DFT results

Task: estimate the MS0 result for GeMgP2 in I-42d.
Answer: cell volume 351.5 Å³, number of formula units Z 4 and volume per atom 21.97 Å³

Q: What does PBEsol give for Ge3Te4 in C2/m?
A: The cell volume (14 atoms) is 377.5 Å³.